Calculated properties

cubic Au6 Ga1 Sr2 (Fm$\bar{3}$m, cubic)
functional: DFT-r2SCAN
reflectance (450 nm): 72 %
reflectance (550 nm): 67 %
reflectance (633 nm): 61 %
reflectance (650 nm): 59 %

trigonal Ir2 O6 Pb1 (P$\bar{3}$1m, trigonal)
functional: DFT-r2SCAN
reflectance (450 nm): 14 %
reflectance (550 nm): 16 %
reflectance (633 nm): 19 %
reflectance (650 nm): 21 %

orthorhombic Sc3 Zn8 (Immm, orthorhombic)
functional: DFT-r2SCAN
reflectance (450 nm): 48 %
reflectance (550 nm): 45 %
reflectance (633 nm): 54 %
reflectance (650 nm): 56 %

cubic Al7 Cr1 (Fm$\bar{3}$m, cubic)
functional: DFT-r2SCAN
reflectance (450 nm): 71 %
reflectance (550 nm): 77 %
reflectance (633 nm): 75 %
reflectance (650 nm): 74 %